crystal	symmetry	system	functional	remark	result
alpha-aluminium oxide	R-3c	pair made of Cl replacing O and C replacing Al	HSE06	C_Al–Cl_O(-3) has rearranged away from the named sites; C_Al–Cl_O can rearrange into a lower defect	μ_spin(q = -3) 1 Bohr magnetons
baddeleyite-type hafnium dioxide	-	pair made of Sn replacing Hf and N replacing O	HSE06	-	μ_spin(q = +4) 1 Bohr magnetons; μ_spin(q = +2) 1 Bohr magnetons; μ_spin(q = +1) 0 Bohr magnetons; μ_spin(q = -1) 0 Bohr magnetons
4H-carborundum	-	pair made of a C vacancy and B replacing C	HSE06	-	μ_spin(q = +1) 0 Bohr magnetons; μ_spin(q = 0) 1 Bohr magnetons; μ_spin(q = -1) 0 Bohr magnetons
hafnon (hafnium orthosilicate)	-	F replacing O	HSE06	the host may rearrange around F_O(-1)	μ_spin(q = -1) 0 Bohr magnetons